First-principles data

| crystal | space group | system | functional | electronic specific heat coefficient C_el/T [mJ/(mol K²)] |
|---|---|---|---|---|
| Ba2 Ni1 Pt1 S6 | Fm3̄m | - | PBEsol+DMFT | 28.10 |
| Ag2 Au1 Ni1 | P4/mmm | at 3 gigapascals | PBEsol+DMFT | 9.732 |
| Br2 Cl2 Cu1 Tl2 | I4/mmm | (110)-plane biaxial strain: +2%, cell clamped out of plane | PBEsol+DMFT | 16.555 |
| L10 CoPt | P4/mmm | [110] axis strained uniaxially by -2.4% | PBEsol+DMFT | 46.90 |
| VIr | Cmcm | - | PBEsol+DMFT | 3.438 |
| Nb6SeS | Pm-3 | - | PBEsol+DMFT | 10.264 |
| N1 Si1 Ti2 | R3̄m | - | PBEsol+DMFT | 6.676 |
| Ag1 Pd2 Sc3 | P4/mmm | - | PBEsol+DMFT | 10.404 |
| Co1 Rh8 | I4/mmm | - | PBEsol+DMFT | 41.004 |
| Co2 Mg3 Ni1 Pt6 | C2/m | - | PBEsol+DMFT | 149.0 |
| BaRh2In | P63/mmc | (10-10) surface, 12.0 Å film | PBEsol+DMFT | 10.404 |
| Hf3 N6 Nb1 Ta2 | P3m1 | - | PBEsol+DMFT | 8.71 |